Computed values

* Fe4Ca3Ge4 (space group I-43m): r2SCAN formation energy from the elements -0.34 eV per atom
* AcYO2Se (space group P4mm), 300 K: r2SCAN lattice thermal conductivity along the a axis within a single 100 nm grain 9.1 W m⁻¹ K⁻¹, intragrain lattice thermal conductivity along b for a grain size of 100 nm 9.1 W m⁻¹ K⁻¹, phonon thermal conductivity in the c direction inside one 100 nm grain 3.2 W m⁻¹ K⁻¹
* Rh2NiTi3 (space group P4/mmm): r2SCAN (remark: metallic, and in good metals electrons carry most of the heat) Pugh ratio (K/G) 4.24, longitudinal wave speed c_L 5.68 km s⁻¹, shear-wave speed c_s 2.41 km s⁻¹, Debye-averaged speed of sound 2.72 km s⁻¹, Debye temperature θ_D 334 K, minimal lattice thermal conductivity (k_min) 0.99 W m⁻¹ K⁻¹
* TaB (space group Cmcm): PBEsol ρ 14.34 g cm⁻³, electronic density of states at the Fermi level N(E_F) 0.22 per eV per atom; vs expt.: density = 14.2 g/cm³ (orthorhombic, 298 K)
* Y6Ge2TeS3 (space group C2/m): r2SCAN g(E_F) 0.28 per eV per atom
* Ti4O3F9 (space group C2): r²SCAN+U magnetic moment per atom 0.06 μB/atom
* P63/mmc Na3As(10-11) on P-62m SrP(10-10): r²SCAN+rVV10 work of separation 0.94 J/m², minimum interfacial distance 2.76 angstrom, interfacial dipole -0.71 eV
* SnSr4Se5 (space group I4): r²SCAN+rVV10 formation energy from the elements -1.99 eV per atom
* MgLaB (space group Cmcm): r2SCAN Mg quadrupolar coupling constant C_Q (absolute value) 1.74 MHz, highest-frequency Mg NQR line 0.499 MHz, B-site V_zz -1.66 ×10²¹ V/m², (V_xx − V_yy)/V_zz at the B site 0.01, B quadrupolar coupling constant C_Q (absolute value) 1.63 MHz, highest-frequency B NQR line 0.816 MHz
* Bi3Sb2 (space group Cm): r²SCAN+rVV10 elastic tensor component C11 44.0 GPa, elastic tensor component C12 15.4 GPa, elastic tensor component C13 29.5 GPa, elastic tensor component C22 89.2 GPa, elastic tensor component C23 33.5 GPa, elastic tensor component C33 70.1 GPa
* Ti3HfBa4O12 (space group I4mm): r2SCAN occupation n_5p per Ba atom 5.9, occupied Ba 5p band centre relative to the VBM -10.29 eV, occupation n_5d per Hf atom 1.8, occupied Hf 5d band centre relative to the VBM -3.13 eV, occupation n_3d per Ti atom 2.0, occupied Ti 3d band centre relative to the VBM -2.94 eV
* RuMn5 (space group Cmmm): r2SCAN d_NN(Mn–Mn) 2.65 angstrom, Mn–Ru nearest-neighbor distance 2.65 angstrom
* Sc3SiN (space group P4/mbm): r2SCAN site-projected magnetic moment of Si -0.03 μB
* Pd9MnY2 (space group P4/mmm): r2SCAN (remark: metallic, and in good metals electrons carry most of the heat) Pugh ratio (K/G) 2.75, longitudinal wave speed c_L 4.60 km s⁻¹, shear-wave speed c_s 2.28 km s⁻¹, Debye-averaged speed of sound 2.55 km s⁻¹, Debye temperature θ_D 299 K, minimal lattice thermal conductivity (k_min) 0.79 W m⁻¹ K⁻¹
* K2Pt(SH)6 (space group P-3): r²SCAN+rVV10 formation energy from the elements -0.52 eV per atom
* SrGa2Si2O8 (space group P21/c), at 300 K: r2SCAN median free path of the heat carriers 36 nm, v_median of heat-carrying phonons 2.7 km s⁻¹, τ_median of heat-conducting phonons 13 ps